Simulation summary

formula; symmetry; case; functional; high-frequency dielectric constant used as input to AMSET
Ba2AuP; Fm-3m; temperature: 600, bands: hse06, carriers: holes, doping: 19; perturbation theory (r²SCAN); 14.9
Cu3VTe4; P-43m; -; perturbation theory (r²SCAN); 10.1
CuGa3P2Se2; P-4m2; temperature: 300, bands: hse06, carriers: electrons, doping: 19; perturbation theory (r²SCAN); 9.4
c-Hf3N4; -; -; perturbation theory (r²SCAN); 10.1